Calculations on Sn3Be3Se4Te2 (No. 156) with r2SCAN yield a unit cell volume (12 atoms) of 347.2 Å³.